DFT results

According to DFT (PBEsol), RbCl2F in Cm has a volume of the conventional unit cell (Z = 2) of 249.4 Å³.
According to PET-MAD-S 1.6+D3(BJ) (machine-learned potential), TaVMo2O11 in R3m has a unit cell volume (hexagonal axes) of 652.5 Å³ and a number of atoms in the cell of 45.
According to r²SCAN+SOC, TaSiGe in P3112 has a volume of the unit cell of 136.8 Å³, a number of formula units Z of 3 and a volume per atom of 15.19 Å³.
According to r²SCAN+rVV10, ScSeI in Pmmn has a conventional cell volume of 184.8 Å³, a number of atoms in the cell of 6 and a volume per atom of 30.80 Å³.
According to r2SCAN meta-GGA, WNi2Ru2 in C2/m has a cell volume (Z = 2) of 128.5 Å³.
At the r2SCAN meta-GGA level, MgZnBe2Te4 in Pc shows a cell volume of 425.9 Å³, a number of formula units Z of 2 and a volume per atom of 26.62 Å³.
According to HSE06+D3, C5H12O4 in I-4 has a conventional cell volume of 304.6 Å³ and a number of atoms in the cell of 42.
At the r2SCAN meta-GGA level, BeCu2GeSeS3 in Cm shows a unit cell volume (16 atoms) of 286.1 Å³.
At the r2SCAN meta-GGA level, La5ZnGa4 in P4/mmm shows a cell volume V of 268.0 Å³ and a number of atoms in the cell of 10.
According to r²SCAN+rVV10, CrSbS4 in C2/m has a conventional cell volume (12 atoms) of 253.0 Å³.
At the DFT (PBEsol) level, Ag2GeSiTe4 in Fmm2 shows a cell volume V (32 atoms) of 942.1 Å³ and a volume per atom of 29.44 Å³.
At the r²SCAN+rVV10 level, K2PrErS4 in P2/m shows a cell volume V of 211.4 Å³ and a number of atoms in the cell of 8.
According to r2SCAN meta-GGA, MgBe2Ti5CN6 in R3m has a cell volume V (hexagonal axes, 45 atoms) of 404.1 Å³ and a volume per atom of 8.980 Å³.
At the DFT (PBEsol) level, LaScSb in I4/mmm shows a unit-cell volume of 331.8 Å³ and a number of formula units Z of 4.
At the DFT-LDA level, VCu in Pm-3m shows a unit cell volume of 24.14 Å³ and a number of atoms in the cell of 2.
At the r²SCAN+D3(BJ) level, 1T-TiS2 shows a unit cell volume of 57.15 Å³ and a number of formula units Z of 1.
According to r²SCAN+rVV10, Nd4B4C4TeSe2 in Cmce has a unit cell volume (Z = 4) of 952.8 Å³.
At the PET-OMAD-S (machine-learned potential) level, Hf2ZrRh in P4/mmm shows a unit cell volume of 76.79 Å³ and a number of formula units Z of 1.
According to r²SCAN+rVV10, Cu2TaNiS4 in P-42m has a unit cell volume (Z = 1) of 159.4 Å³.
At the r2SCAN meta-GGA level, ScPt2In2 in Pmmn shows a volume of the unit cell (Z = 2) of 201.6 Å³ and a volume per atom of 20.16 Å³.
At the DFT-LDA level, AuGaPAs in R3m shows a unit-cell volume (hexagonal axes, Z = 3) of 255.9 Å³.
At the r²SCAN+SOC level, TaAu2Al in P63/mmc shows a unit cell volume of 139.3 Å³ and a number of formula units Z of 2.
According to TPSS, SrRu2As2 in I4/mmm has a unit-cell volume of 197.7 Å³, a number of atoms in the cell of 10 and a volume per atom of 19.77 Å³.
At the DFT (PBEsol) level, MgCdTe2 in I-42d shows a unit cell volume of 540.6 Å³, a number of formula units Z of 4 and a volume per atom of 33.79 Å³.
According to r²SCAN+D3(BJ)+SOC, wurtz-stannite Ag2CdSiS4 has a cell volume V of 349.0 Å³ and a number of atoms in the cell of 16.
At the PET-MAD-S 1.6 (machine-learned potential) level, CdThF6 in Fm-3m shows a cell volume of 707.1 Å³, a number of atoms in the cell of 32 and a volume per atom of 22.10 Å³.
According to MACE-MPA-0 (machine-learned potential), AgMnTiSe4 in Imma has a unit cell volume of 643.0 Å³, a number of formula units Z of 4 and a volume per atom of 22.97 Å³.
At the r2SCAN meta-GGA level, ScAl2B6 in P6/mmm shows a volume of the conventional unit cell (Z = 1) of 80.47 Å³.
According to r2SCAN meta-GGA, NdIrGe2 in Immm has a cell volume of 636.2 Å³ and a number of atoms in the cell of 32.
According to r2SCAN meta-GGA, MgCuAs in Cmcm has a unit-cell volume of 423.6 Å³ and a number of formula units Z of 8.
At the SevenNet-l3i5 (machine-learned potential) level, HgZn2SSe2 in I-4m2 shows a cell volume V of 295.8 Å³, a number of atoms in the cell of 12 and a volume per atom of 24.65 Å³.
At the DFT (PBEsol) level, TiRuSi in Pnma shows a unit cell volume (12 atoms) of 170.0 Å³ and a volume per atom of 14.17 Å³.